Calculated properties

- D022 TaAl3: r²SCAN+rVV10 unit cell volume (Z = 2) 124.6 Å³, volume per atom 15.57 Å³
- spinel MgCo2O4: PET-OMat-S (machine-learned potential) unit cell volume 541.1 Å³, number of formula units Z 8, volume per atom 9.663 Å³
- ZrCu4Mg in F-43m, no. 216: r²SCAN-L unit cell volume (Z = 4) 348.7 Å³
- CaBi2O6 in P-31m, no. 162: r2SCAN meta-GGA unit cell volume 132.7 Å³, number of formula units Z 1, volume per atom 14.74 Å³
- NiAs-type PtSn in P63/mmc, no. 194: CHGNet 0.3.0 (machine-learned potential) (remark: doubtful: it relaxed to a cell whose proportions differ from the given one's by over 8%) unit cell volume 82.69 Å³, number of formula units Z 2, volume per atom 20.67 Å³
- KAgBr2 in P3m1, no. 156: r²SCAN+rVV10 unit cell volume 129.2 Å³, number of atoms in the cell 4, volume per atom 32.30 Å³
- In3GaBi4S4 in P1, no. 1: rVV10 unit cell volume 360.0 Å³, number of atoms in the cell 12
- KDP-type NH6AsO4: revPBE unit cell volume (48 atoms) 509.3 Å³
- KCd2InTeSe3 in Cm, no. 8: r2SCAN meta-GGA unit cell volume (Z = 2) 521.2 Å³
- CaSnTi2O6 in Amm2, no. 38: DFT-LDA unit cell volume (Z = 2) 241.8 Å³
- TaNbCN in P3m1, no. 156: DFT (PBEsol) unit cell volume (Z = 1) 53.32 Å³
- Sc3Co in Pnma, no. 62: r2SCAN meta-GGA unit cell volume (16 atoms) 322.2 Å³, volume per atom 20.14 Å³